Computed values

[r2SCAN+U+rVV10] KVSbI6 (P312): distance to the convex hull = 43 meV atom⁻¹, ρ = 4.38 g/cm³, formation energy with SOC = -0.746 eV atom⁻¹
[r2SCAN+rVV10] I₅PPu₄ (No. 12): distance to the convex hull = 19 meV atom⁻¹, crystal binding energy relative to isolated atoms = 3.93 eV atom⁻¹, ρ = 7.83 g/cm³, formation energy with SOC = -1.285 eV atom⁻¹
[DFT (r2SCAN)] ilmenite-type MgO₃Si: distance to the convex hull = 109 meV atom⁻¹, crystal binding energy relative to isolated atoms = 5.94 eV atom⁻¹, ρ = 3.80 g/cm³ [experiment: density = 3.8 g/cm³ (ilmenite, 298 K)]
[DFT (r2SCAN)] NaZn2(SeO3)2(OH) (Pnma): distance to the convex hull = 0.0 meV atom⁻¹, crystal binding energy relative to isolated atoms = 3.72 eV atom⁻¹, ρ = 4.21 g/cm³ [experiment: NaZn2(SeO3)2(OH) (orthorhombic): density = 4.18 g/cm³ (single crystal, calculated from X-ray cell)]
[r2SCAN+U+rVV10] C3H3MnNaO6 (P213): distance to the convex hull = 138 meV atom⁻¹, ρ = 1.90 g/cm³
[r2SCAN+U+rVV10] BiBr₆KMn (No. 163): distance to the convex hull = 21 meV atom⁻¹, ρ = 4.23 g/cm³, formation energy with SOC = -1.179 eV atom⁻¹
[DFT (r2SCAN)] Cs3K3MgF8 (R-3m): distance to the convex hull = 64 meV atom⁻¹, crystal binding energy relative to isolated atoms = 3.94 eV atom⁻¹, ρ = 3.47 g/cm³
[r2SCAN+rVV10] NaS₄UY (No. 74): distance to the convex hull = 64 meV atom⁻¹, crystal binding energy relative to isolated atoms = 5.34 eV atom⁻¹, ρ = 4.21 g/cm³, formation energy with SOC = -1.939 eV atom⁻¹
[DFT (r2SCAN)] HfMgO₄Zn (No. 74): distance to the convex hull = 59 meV atom⁻¹, crystal binding energy relative to isolated atoms = 5.87 eV atom⁻¹, ρ = 6.78 g/cm³, formation energy with SOC = -2.886 eV atom⁻¹
[r2SCAN+rVV10] C₁₂H₁₁N₅O₆S (No. 2): distance to the convex hull = 326 meV atom⁻¹, crystal binding energy relative to isolated atoms = 4.89 eV atom⁻¹, ρ = 1.75 g/cm³
[DFT (r2SCAN)] F₃FrH (No. 14): distance to the convex hull = 15 meV atom⁻¹, ρ = 4.61 g/cm³, formation energy with SOC = -1.898 eV atom⁻¹
[DFT (r2SCAN)] Ca2ThH8 (Immm): distance to the convex hull = 0.0 meV atom⁻¹, crystal binding energy relative to isolated atoms = 3.26 eV atom⁻¹, ρ = 4.56 g/cm³, formation energy with SOC = -0.643 eV atom⁻¹